CmZnPO in R-3m by r2SCAN => energy above the ground-state hull 0.0 meV/atom, cohesive energy (E_coh) 4.83 eV/atom, ρ 8.62 g/cm^3, total magnetic moment 0.00 μB per formula unit, ΔHf (incl. SOC) -1.950 eV/atom
Ac2 O2 Sn1 in I4/mmm by r2SCAN+rVV10 => energy above the ground-state hull 0.0 meV/atom, cohesive energy (E_coh) 6.09 eV/atom, ρ 7.74 g/cm^3, ΔHf (incl. SOC) -2.728 eV/atom
C9H20Cl2O4Ti in P-1 by r2SCAN+rVV10 => energy above the ground-state hull 107 meV/atom, cohesive energy (E_coh) 4.32 eV/atom, ρ 1.55 g/cm^3
H4B2O4 in P21/c by r2SCAN+rVV10 => energy above the ground-state hull 187 meV/atom, cohesive energy (E_coh) 4.78 eV/atom, ρ 1.78 g/cm^3
Rb2UCl6 in P21/c by r2SCAN+U => energy above the ground-state hull 0.0 meV/atom, ρ 3.31 g/cm^3
Cu1 F6 Pu1 in P-1 by r2SCAN => energy above the ground-state hull 68 meV/atom, cohesive energy (E_coh) 4.61 eV/atom, ρ 5.93 g/cm^3, ΔHf (incl. SOC) -3.075 eV/atom
Br6 Cd1 Pu1 Tl1 in P-31c by r2SCAN+U => energy above the ground-state hull 31 meV/atom, ρ 5.18 g/cm^3
O8 Ti4 V1 in P1 by r2SCAN+U => energy above the ground-state hull 152 meV/atom, ρ 4.12 g/cm^3
NaNpF4 in I41/amd by r2SCAN+U => energy above the ground-state hull 29 meV/atom, ρ 6.31 g/cm^3
Rb1 S3 Sn1 Y1 in Pnma by r2SCAN+rVV10 => energy above the ground-state hull 40 meV/atom, cohesive energy (E_coh) 4.57 eV/atom, ρ 3.63 g/cm^3, ΔHf (incl. SOC) -1.586 eV/atom
Rb3AsS3 in P213 by r2SCAN+rVV10 => energy above the ground-state hull 0.0 meV/atom, cohesive energy (E_coh) 3.23 eV/atom, ρ 3.13 g/cm^3
C13H7ClF3NO2S in P-1 by r2SCAN+rVV10 => energy above the ground-state hull 383 meV/atom, cohesive energy (E_coh) 5.07 eV/atom, ρ 1.79 g/cm^3
Br6 Rb1 Th1 Tl1 in P-31c by r2SCAN+rVV10 => energy above the ground-state hull 67 meV/atom, cohesive energy (E_coh) 3.77 eV/atom, ρ 4.56 g/cm^3, ΔHf (incl. SOC) -1.706 eV/atom
O3 Sr1 Zn2 in Immm by r2SCAN => energy above the ground-state hull 33 meV/atom, cohesive energy (E_coh) 4.27 eV/atom, ρ 5.99 g/cm^3
Ca2 Co1 O6 Ta1 in P2_1/m by r2SCAN+U => energy above the ground-state hull 37 meV/atom, ρ 5.95 g/cm^3, ΔHf (incl. SOC) -2.848 eV/atom
NaLiHfCl6 in P-31c by r2SCAN+rVV10 => energy above the ground-state hull 0.0 meV/atom, cohesive energy (E_coh) 4.12 eV/atom, ρ 3.30 g/cm^3, ΔHf (incl. SOC) -2.190 eV/atom